Calculated properties

monoclinic GeLi2S4Zn (Pc), electron transport by HSE06 + SOC -> Seebeck coefficient at 600 K (doping 1e+18 per cm³) -704 μV/K, Seebeck coefficient at 600 K (doping 1e+19 per cm³) -506 μV/K, Seebeck coefficient at 600 K (doping 1e+20 per cm³) -308 μV/K, Seebeck coefficient at 600 K (doping 1e+21 per cm³) -118 μV/K
orthorhombic GaNOZn (Pca2_1), electron transport by HSE06 + SOC -> Seebeck coefficient at 600 K (doping 1e+18 per cm³) -391 μV/K, Seebeck coefficient at 600 K (doping 1e+19 per cm³) -202 μV/K, Seebeck coefficient at 600 K (doping 1e+20 per cm³) -65 μV/K
CuSnAsS4 (Imma), holes by HSE06 + SOC -> Seebeck coefficient at 600 K (doping 1e+18 per cm³) 650 μV/K, Seebeck coefficient at 600 K (doping 1e+19 per cm³) 502 μV/K, Seebeck coefficient at 600 K (doping 1e+20 per cm³) 306 μV/K, Seebeck coefficient at 600 K (doping 1e+21 per cm³) 121 μV/K
orthorhombic O6P2Pt (Pmna), electron transport by HSE06 + SOC -> Seebeck coefficient at 600 K (doping 1e+18 per cm³) -765 μV/K, Seebeck coefficient at 600 K (doping 1e+19 per cm³) -567 μV/K, Seebeck coefficient at 600 K (doping 1e+20 per cm³) -368 μV/K, Seebeck coefficient at 600 K (doping 1e+21 per cm³) -173 μV/K